[r2SCAN] Cu2GaSbS4 (space group Pmn21, No. 31): electron m* (∥ a) = 0.39 mₑ, electron effective mass along [001] = 0.45 mₑ, conduction-band effective mass along b = 2.2 mₑ
[r²SCAN+U] Ca6Co5O15 (space group C2): electron effective mass along an axis tilted 4 degrees from [10−1] = 22 mₑ, conduction-band effective mass along b = 37 mₑ, electron effective mass along an axis tilted 26 degrees from [101] = 48 mₑ
[r²SCAN+rVV10] C14H10N2NiO4S4 (space group P-1, No. 2): electron effective mass along an axis tilted 11 degrees from [11−1] = 0.62 mₑ, electron effective mass along an axis tilted 11 degrees from [1−1−1] = 1.8 mₑ, electron effective mass along an axis tilted 14 degrees from [1−11] = 7.5 mₑ
[r²SCAN+rVV10] Cs3Na2I3Br2 (space group I4/mmm): electron effective mass in the ab plane = 0.37 mₑ, electron effective mass along [001] = 0.34 mₑ
[r²SCAN+rVV10] CsKCa2As2 (space group P4mm, No. 99): electron effective mass in the ab plane = 0.25 mₑ, electron effective mass along [001] = 0.36 mₑ
[r²SCAN+U] NiTiMoO6 (space group P42nm, No. 102): electron effective mass in the ab plane = 3.2 mₑ, electron effective mass along [001] = 1.4 mₑ
[r²SCAN+rVV10] MnZrS4 (space group P2/m, No. 10): effective electron mass along a* = 0.70 mₑ, conduction-band effective mass along b = 0.89 mₑ, electron effective mass along [001] = 8.3 mₑ
[r²SCAN+rVV10] TlNdBr4 (space group C2/c, No. 15): m_e* (4° from [001]) = 1.3 mₑ, conduction-band effective mass along b = 7.8 mₑ, electron effective mass at 4° from the normal to the bc plane = 20 mₑ
[r²SCAN+rVV10] CsRuS2 (space group C2/m, No. 12): electron effective mass along [001] = 1.6 mₑ, conduction-band effective mass along b = 5.3 mₑ, effective electron mass along a* = 18 mₑ
[r2SCAN] K2Zr(BO3)2 (space group R-3m, No. 166): electron effective mass in the ab plane = 0.99 mₑ, electron effective mass along [001] = 1.9 mₑ
[r2SCAN] ScAm2NbO7 (space group Imma): conduction-band effective mass along b = 7.6 mₑ, electron m* (∥ a) = 15 mₑ, electron effective mass along [001] = 42 mₑ
[r²SCAN+rVV10] RbAgSbCl6 (space group P312, No. 149): electron effective mass along [001] = 49 mₑ
[r²SCAN+rVV10] PuSbI6 (space group C2): electron effective mass at 10° from the normal to the bc plane = 21 mₑ, m_e* (10° from [001]) = 38 mₑ
[r2SCAN] SrZnPH (space group P4/nmm): electron effective mass in the ab plane = 0.19 mₑ, electron effective mass along [001] = 0.82 mₑ
[r2SCAN] SnNbF6 (space group C2/m, No. 12): effective mass of electrons at an angle of 22° to the normal of the ab plane = 5.4 mₑ, conduction-band effective mass along b = 6.1 mₑ, effective electron mass m*_e (∥ [10−1]) = 11 mₑ
[r²SCAN+U] K3CeV2O8 (space group P-3m1): electron effective mass in the ab plane = 1.6 mₑ, electron effective mass along [001] = 4.0 mₑ